Simulation summary

Compound	Symmetry	System	Method	Result
MgO	Fm-3m, cubic	pair made of a Na-for-Mg substitution and a vacancy on the Mg sublattice (NaMg–VMg)	HSE06	net spin moment (charge +1) 4 μB; net spin moment (charge 0) 3 μB; net spin moment (charge -1) 2 μB; net spin moment (charge -2) 1 μB; net spin moment (charge -3) 0 μB
SnGa<sub>3</sub>In<sub>4</sub>	Pc, monoclinic	-	r²SCAN	field gradient Vzz (Sn) -2.45 ×10²¹ V/m²; field gradient's asymmetry (Sn) 0.90
LaSrPS	R3m, rhombohedral	-	r2SCAN+rVV10	elastic constant (C11) 116 GPa; elastic constant (C12) 33.7 GPa; elastic constant (C13) 40.6 GPa; elastic constant (C33) 98.0 GPa; elastic constant (C44) 46.8 GPa; elastic constant (C14) 11.9 GPa
PbCa<sub>2</sub>BaCl<sub>8</sub>	P2/m, monoclinic	-	HSE06	calculated least direct gap 5.39 eV; calculated band gap with spin-orbit coupling 4.49 eV; calculated least direct gap with spin-orbit coupling 4.56 eV